Computed values

Ca$_{3}$TaO$_{4}$ (space group P2/c); HSE; wavenumber of the lowest-lying optical phonon at the Brillouin zone centre (negative if imaginary) -115.8 cm-1
1T-PdSe2 (space group P-3m1), +2% uniaxial strain along [0001]; r²SCAN; wavenumber of the lowest-lying optical phonon at the Brillouin zone centre (negative if imaginary) 139.9 cm-1
GaB3Sb2As2 (space group Cm), +1% uniaxial strain along [010]; GGA-PBEsol; wavenumber of the lowest-lying optical phonon at the Brillouin zone centre (negative if imaginary) 23.39 cm-1
orthorhombic strontium zirconate (space group Pnma), +2% biaxial strain in the (001) plane, other dimensions held; GGA-PBEsol; wavenumber of the lowest-lying optical phonon at the Brillouin zone centre (negative if imaginary) 86.60 cm-1; mean high-frequency relative permittivity 4.670; direction-averaged n(0) 2.161
Zr$_{2}$MoCu (space group P4/mmm), on the lattice of Zr2MoAu; HSE; wavenumber of the lowest-lying optical phonon at the Brillouin zone centre (negative if imaginary) 30.45 cm-1
Heusler TaCo$_{2}$Al, -1.5% uniaxial strain along [110]; r²SCAN; wavenumber of the lowest-lying optical phonon at the Brillouin zone centre (negative if imaginary) 202.6 cm-1
magnesium indium telluride (space group P$\bar{4}$2m); PBEsol+D3(BJ); wavenumber of the lowest-lying optical phonon at the Brillouin zone centre (negative if imaginary) 42.20 cm-1
Pb$_{2}$CdS$_{3}$ (space group P$\bar{3}$m1); LDA; wavenumber of the lowest-lying optical phonon at the Brillouin zone centre (negative if imaginary) 53.11 cm-1
Zr$_{3}$C$_{2}$ (space group P$\bar{3}$m1), +1.5% biaxial strain in the (11-20) plane; PET-MAD-S 1.6 (machine-learned potential); wavenumber of the lowest-lying optical phonon at the Brillouin zone centre (negative if imaginary) 114.5 cm-1
Cu$_{4}$ZrS$_{4}$ (space group I$\bar{4}$2m), +1.6% biaxial strain in the (110) plane, other dimensions held; r²SCAN; wavenumber of the lowest-lying optical phonon at the Brillouin zone centre (negative if imaginary) 53.72 cm-1; mean high-frequency relative permittivity 7.894; direction-averaged n(0) 2.810
Sc$_{2}$CoPd (space group P4/mmm); GGA-PBEsol; wavenumber of the lowest-lying optical phonon at the Brillouin zone centre (negative if imaginary) 122.0 cm-1
RbCdClBr2 (space group P21/m), +1.5% biaxial strain in the (001) plane, other dimensions held; GGA-PBEsol; wavenumber of the lowest-lying optical phonon at the Brillouin zone centre (negative if imaginary) 35.13 cm-1; mean high-frequency relative permittivity 3.286; direction-averaged n(0) 1.813